First-principles data

ZrS in P4/nmm by vdW-DF3-opt1 => electronic density of states near the Fermi level (within about 0.4 eV) 0.608 states/eV per atom
Ca2Ge4Pd3Rh in #115 by MS2 => electronic density of states near the Fermi level (within about 0.4 eV) 0.443 states/eV per atom